We ran r²SCAN+DMFT at 600 K with a fixed double counting, paramagnetic on Au1 Ga5 Ti6 [Immm, orthorhombic] and found that its calculated paramagnetic-phase band gap from dynamical mean-field theory is 0.0 eV, its correlation-induced mass enhancement calculated with DMFT is 1.32, its electronic specific heat coefficient γ per formula unit from dynamical mean-field theory is 28.9 mJ/(mol K²), its equal-time local moment from DMFT is 1.615 μB and its DMFT persistent local moment is 0.27 μB.
When Al5 Ni1 Y1 [P4/mmm, tetragonal] is calculated with r²SCAN+DMFT at 600 K with a fixed double counting, paramagnetic, the calculated paramagnetic-phase band gap from dynamical mean-field theory is 0.0 eV, the correlation-induced mass enhancement calculated with DMFT is 1.03, the electronic specific heat coefficient γ per formula unit from dynamical mean-field theory is 4.2 mJ/(mol K²), the largest instantaneous local magnetic moment along one axis from DMFT is 0.93 μB and the largest long-lived local moment along one axis in paramagnetic DMFT is 0.00 μB.
We ran PBEsol+DMFT at 600 K with a fixed double counting, paramagnetic on Co4 Ga1 Mn4 Ti7 [P4̄3m, cubic] (double counting: fixed, bands: pbesol, kelvin: 600) and found that its calculated paramagnetic-phase band gap from dynamical mean-field theory is 0.0 eV, its correlation-induced mass enhancement calculated with DMFT is 1.23, its electronic specific heat coefficient γ per formula unit from dynamical mean-field theory is 16.5 mJ/(mol K²), its DMFT persistent local moment is 0.16 μB and its largest instantaneous local magnetic moment along one axis from DMFT is 1.82 μB.
When Co4PdS5 [I-4] (double counting: fixed, bands: pbesol, kelvin: 300) is calculated with PBEsol+DMFT at 300 K with a fixed double counting, paramagnetic, the calculated paramagnetic-phase band gap from dynamical mean-field theory is 0.0 eV, the correlation-induced mass enhancement calculated with DMFT is 2.18, the electronic specific heat coefficient γ per formula unit from dynamical mean-field theory is 71.1 mJ/(mol K²), the largest long-lived local moment along one axis in paramagnetic DMFT is 0.60 μB and the largest instantaneous local magnetic moment along one axis from DMFT is 1.73 μB.
When Ge6 La1 Mn6 [Cmmm, orthorhombic] is calculated with r²SCAN+DMFT at 600 K with a fixed double counting, paramagnetic, the calculated paramagnetic-phase band gap from dynamical mean-field theory is 0.0 eV, the largest instantaneous local magnetic moment along one axis from DMFT is 3.14 μB and the largest long-lived local moment along one axis in paramagnetic DMFT is 2.75 μB.
We ran PBEsol+DMFT at 600 K with U = 8.5 eV and a fixed double counting, paramagnetic on Ni2 Pd4 Te1 [P4/mmm, tetragonal] (u: 8.5, double counting: fixed, bands: pbesol, kelvin: 600) and found that its calculated paramagnetic-phase band gap from dynamical mean-field theory is 0.0 eV, its largest long-lived local moment along one axis in paramagnetic DMFT is 0.78 μB and its largest instantaneous local magnetic moment along one axis from DMFT is 1.04 μB.
We ran r²SCAN+DMFT at 600 K with a fixed double counting, paramagnetic on C3 Si2 Ti5 [R3̄m, rhombohedral] and found that its calculated paramagnetic-phase band gap from dynamical mean-field theory is 0.0 eV, its correlation-induced mass enhancement calculated with DMFT is 1.10, its electronic specific heat coefficient γ per formula unit from dynamical mean-field theory is 6.4 mJ/(mol K²), its largest instantaneous local magnetic moment along one axis from DMFT is 1.55 μB and its largest long-lived local moment along one axis in paramagnetic DMFT is 0.09 μB.